Formula  Symmetry  Method  Average ħω_LO [meV]
rhombohedral rubidium praseodymium sulfide RbPrS$_{2}$  R-3m  r2SCAN+rVV10 and r2SCAN  34
Ruddlesden–Popper K$_{2}$La$_{2}$Ti$_{3}$O$_{10}$  -  r2SCAN  60
tetragonal BaSrAg$_{2}$Se$_{2}$F$_{2}$  P4mm  r2SCAN  25